{"formula": "KTaP2O6(P2O7)", "sg": "P212121", "case": "Cl on O's site, site 4a at 0.1 0.4 0.92", "xc": "r2SCAN with HSE06 band edges", "remark": "further charges may be stable", "emission width at 300 K (hole capture at charge 0) [eV]": 0.78}
{"formula": "trigonal Ce2AsON", "sg": "P3m1, #156", "xc": "r2SCAN", "mean Bader basin volume (Ce) [Å³]": 17.7, "mean Bader basin volume (As) [Å³]": 28.9, "mean Bader basin volume (O) [Å³]": 12.9, "mean Bader basin volume (N) [Å³]": 15.2}
{"formula": "antiperovskite Mn3CuN", "xc": "r2SCAN", "remark": "the magnetic order is undecided", "largest atomic moment [μB]": 3.18, "magnetisation [T]": 2.04, "size of the spin polarisation at Fermi level [%]": 6, "lead of parallel spins over the best other order [meV per magnetic atom]": 2, "lab value": "Mn3CuN (tetragonal, P4/mmm): ordered moment = 1.12 μB (for Mn, Mn III site, approximate)"}
{"formula": "wurtzite BeO", "sg": "P63mc", "case": "B on Be's site next to B on Be's site", "xc": "HSE06", "net spin moment (charge +2) [μB]": 0, "net spin moment (charge 0) [μB]": 0, "net spin moment (charge -1) [μB]": 1, "net spin moment (charge -2) [μB]": 0}
{"formula": "double perovskite Ba2LuTaO6", "case": "neutral tantalum-site vacancy (V_Ta), Ta-rich growth conditions", "xc": "r2SCAN", "formation energy [eV]": 17.77}
{"formula": "tetragonal Pr6Fe13Pb", "sg": "I4/mcm, #140", "xc": "r2SCAN", "electrons per atom (filled shells, Pr 5d)": 2.3, "band centre from the Fermi level (filled shells, Pr 5d) [eV]": -1.45, "electrons per atom (filled shells, Fe 3d)": 6.7, "band centre from the Fermi level (filled shells, Fe 3d) [eV]": -2.50, "electrons per atom (filled shells, Pb 6s)": 1.5, "band centre from the Fermi level (filled shells, Pb 6s) [eV]": -8.62}
{"formula": "tetragonal Ba2Sc2O5", "sg": "P4/mmm, #123", "case": "electrons in the conduction band", "xc": "r2SCAN + spin-orbit coupling", "highest power factor over relaxation time (300 K) [×10¹⁰ W/(m K² s)]": 3.5, "highest power factor over relaxation time (600 K) [×10¹⁰ W/(m K² s)]": 9.6, "highest power factor over relaxation time (900 K) [×10¹⁰ W/(m K² s)]": 17}
{"formula": "tetragonal K2UO4", "sg": "I4/mmm, #139", "case": "electrons in the conduction band", "xc": "HSE06 + spin-orbit coupling", "highest power factor over relaxation time (300 K) [×10¹⁰ W/(m K² s)]": 7.9, "highest power factor over relaxation time (600 K) [×10¹⁰ W/(m K² s)]": 15, "highest power factor over relaxation time (900 K) [×10¹⁰ W/(m K² s)]": 23}
{"formula": "monoclinic K3AgF7", "sg": "Cm, #8", "xc": "r2SCAN", "distance to the next valence band of its spin [eV]": 0.00, "distance to the valence top of the other spin [eV]": 0.01}
{"formula": "orthorhombic Zr3Ti", "sg": "Pmmn, #59", "xc": "r2SCAN", "formation energy [eV/atom]": 0.04}
{"formula": "monoclinic C8H12N2NiO4S2", "sg": "P21, #4", "xc": "r2SCAN+rVV10", "mean Bader charge (N) [e]": -1.09, "mean Bader charge (H) [e]": 0.13, "mean Bader charge (Ni) [e]": 1.31, "mean Bader charge (C) [e]": 0.56, "mean Bader charge (O) [e]": -1.26, "mean Bader charge (S) [e]": -0.06}
{"formula": "C40 TaGe2", "case": "at a pressure of 20 GPa", "xc": "PBEsol", "computed band gap [eV]": 0.00, "lab value": "TaGe2 (C40, P6222) at ambient pressure: band gap = 0 eV (a metal, no gap)"}
{"formula": "PrGa", "sg": "Cmcm", "xc": "r2SCAN", "reflectance (450 nm) [%]": 44, "reflectance (550 nm) [%]": 42, "reflectance (633 nm) [%]": 44, "reflectance (650 nm) [%]": 44}
{"formula": "amorphous Co44Fe36P20", "xc": "r2SCAN", "remark": "a learned potential made the glass", "density [g/cm³]": 7.63}
{"formula": "Ba3La4O9", "sg": "R-3", "xc": "PBEsol", "elastic constant C33 [GPa]": 161.4, "elastic constant C44 [GPa]": 23.00, "Poisson's ratio (Hill average)": 0.357, "longitudinal speed of sound in a polycrystal [km/s]": 4.785, "transverse speed of sound in a polycrystal [km/s]": 2.259, "elastic Debye temperature [K]": 281.7}
{"formula": "monoclinic VSbO5", "sg": "C2/c, #15", "xc": "r2SCAN", "field gradient Vzz (V) [×10²¹ V/m²]": 3.93, "field gradient's asymmetry (V)": 0.06, "quadrupole coupling size (V) [MHz]": 4.94, "highest NQR line (V) [MHz]": 1.06, "field gradient Vzz (Sb) [×10²¹ V/m²]": -13.1, "field gradient's asymmetry (Sb)": 0.25}
{"formula": "rhombohedral ZrTi3Sb4", "sg": "R3, #146", "xc": "r2SCAN", "remark": "metallic, and in good metals electrons carry most of the heat", "bulk over shear modulus": 1.91, "longitudinal sound speed [km/s]": 5.04, "transverse sound speed [km/s]": 2.80, "mean sound speed [km/s]": 3.12, "Debye temperature [K]": 339, "minimum lattice thermal conductivity [W/(m K)]": 0.79}
{"formula": "hexagonal C(0001)/Rb2S(110) interface, fit 3", "xc": "r2SCAN+rVV10", "remark": "this method failed a lab check: work of separation", "work of separation [J/m²]": 0.272}
{"formula": "orthorhombic KBePO4", "sg": "Pna21, #33", "xc": "r2SCAN", "gap slope with pressure [meV/GPa]": 109, "computed gap slope with log volume [eV]": -6.56, "computed least direct gap slope with log volume [eV]": -6.56, "hydrostatic bulk modulus [GPa]": 60.0}
{"formula": "rhombohedral Rb2KAu3Bi2", "sg": "R-3m, #166", "xc": "r2SCAN+rVV10", "electron mass (in the ab plane) [m_e]": 0.19, "electron mass (along c) [m_e]": 3.1}
{"formula": "Cd3Zn4S7", "sg": "R3m", "xc": "PET-OMat-S (machine-learned potential)", "bulk modulus [GPa]": 60}
{"formula": "monoclinic La2Pd2In3", "sg": "C2/m, #12", "xc": "r2SCAN", "interband ε2 (0.5 eV)": 59, "interband ε2 (0.75 eV)": 61, "interband ε2 (1 eV)": 39, "interband ε2 (1.25 eV)": 29, "interband ε2 (1.5 eV)": 27, "interband ε2 (2 eV)": 18}
{"formula": "DyCoGa", "sg": "Pnma", "xc": "r2SCAN", "formation energy [eV/atom]": -0.48}
{"formula": "WP2/BP(110) Schottky contact", "xc": "r2SCAN", "interface energy [J/m²]": 2.16}
{"formula": "monoclinic Li2ZnSiS2Te2", "sg": "C2, #5", "xc": "PBEsol", "computed band gap [eV]": 1.74}
{"formula": "LaCeAsO2", "sg": "I4mm", "xc": "r2SCAN shifted to the HSE06 gap + spin-orbit coupling", "computed onset above band gap [eV]": 0.03, "onset of direct absorption at 10 per μm [eV]": 0.73, "direct absorption at 589 nm [per μm]": 38, "efficiency of an ideal solar cell 0.5 μm thick by direct absorption [%]": 7.8}
{"formula": "orthorhombic Ti3NiIr2ZnAl2", "sg": "Amm2, #38", "xc": "r2SCAN", "plasma frequency [eV]": 1.77, "rms Fermi velocity [×10⁵ m/s]": 1.87, "resistivity times mean free path [×10⁻¹⁶ Ω m²]": 32.6, "lowest plasma frequency [eV]": 1.50, "highest plasma frequency [eV]": 2.19, "resistivity times mean free path along best axis [×10⁻¹⁶ Ω m²]": 21.1}
{"formula": "trigonal CuWS2Se2", "sg": "P-3m1, #164", "xc": "PBEsol+DMFT", "largest lasting moment of a d shell in the paramagnet [μB]": 0.070, "largest instantaneous moment of a d shell [μB]": 0.659, "mass enhancement of the quasiparticles": 1.033}
{"formula": "tetragonal Ti3MnRh2", "sg": "P4/mmm, #123", "xc": "r2SCAN", "elastic constant (C11) [GPa]": 291, "elastic constant (C12) [GPa]": 160, "elastic constant (C13) [GPa]": 154, "elastic constant (C33) [GPa]": 325, "elastic constant (C44) [GPa]": 71.7, "elastic constant (C66) [GPa]": 75.5}
{"formula": "Bi2Pt2O7", "sg": "Fd-3m", "case": "N on O's site, site 48f at 0.42 0.12 0.12", "xc": "r2SCAN with HSE06 band edges", "transition level above valence band (0/-1) [eV]": 0.26, "transition level below conduction band (0/-1) [eV]": 1.83}
{"formula": "Dy3SbO3", "sg": "C2/m", "xc": "r2SCAN", "remark": "4f levels left out", "energy above hull [meV/atom]": 34, "density [g/cm³]": 8.47, "formation energy with spin-orbit coupling [eV/atom]": -3.146}
{"formula": "tetragonal Zn5Al2S8", "sg": "I-4m2, #119", "case": "p-type transport", "xc": "r2SCAN + spin-orbit coupling", "Seebeck coefficient at 300 K (doping 1e+18 per cm³) [μV/K]": 652, "Seebeck coefficient at 300 K (doping 1e+19 per cm³) [μV/K]": 455, "Seebeck coefficient at 300 K (doping 1e+20 per cm³) [μV/K]": 271, "Seebeck coefficient at 300 K (doping 1e+21 per cm³) [μV/K]": 119}